Simulation summary

- rhombohedral BiGeSbTe4 (R3m, rhombohedral): rev-vdW-DF2 volume of the conventional unit cell (hexagonal axes) 669.9 Å³, number of formula units Z 3
- trigonal F6TiTl2 (P-3m1, trigonal): r2SCAN+U+rVV10 volume of the conventional unit cell (9 atoms) 140.4 Å³, volume per atom 15.60 Å³
- half-Heusler BiErPd: rVV10 volume of the conventional unit cell 306.7 Å³, number of atoms in the cell 12
- trigonal AuBiS2 (P3m1, trigonal): PET-OMAD-S (machine-learned potential) volume of the conventional unit cell (4 atoms) 104.6 Å³
- orthorhombic Ga2Mn5N (Cmmm, orthorhombic): r2SCAN volume of the conventional unit cell 413.8 Å³, number of atoms in the cell 32, volume per atom 12.93 Å³
- cubic cesium sodium bismuth chloride (Fm-3m, cubic): r2SCAN volume of the conventional unit cell (Z = 4) 1289 Å³
- IrB3 (P-6m2): MS-B86bl volume of the conventional unit cell 33.91 Å³, number of atoms in the cell 4
- Rb5Cl4I (P4/mmm): MACE-MPA-0 (machine-learned potential) volume of the conventional unit cell 392.8 Å³, number of formula units Z 1